Calculated properties

r2SCAN+rVV10 predicts that NaCl-type GdSb has a total magnetic moment per formula unit of 0.00 μB.
GGA-PBE predicts that NaMgCo6Si4 [Imm2, no. 44] has a total magnetic moment per formula unit of 0.00 μB.
GGA-PBEsol predicts that TiCr2Ge6 [C222, no. 21] (remark: another spin order may be lower) has a total magnetic moment per formula unit of 1.96 μB.
r2SCAN+rVV10 gives Cu2PuCl8 [P-1, no. 2] a total magnetic moment per formula unit of 2.00 μB.
HSE predicts that Ti4CrN4 [I4/m, no. 87] (remark: another spin order may be lower) has a total magnetic moment per formula unit of 1.25 μB.
r2SCAN+rVV10 predicts that Sr2Sb [P4/nmm] has a total magnetic moment per formula unit of 0.00 μB.
HSE gives PtCrSbO6 [P42nm] a total magnetic moment per formula unit of 0.00 μB.
HSE06+D3 predicts that Zr2Se3S3 [Pm, no. 6] has a total magnetic moment per formula unit of 0.00 μB.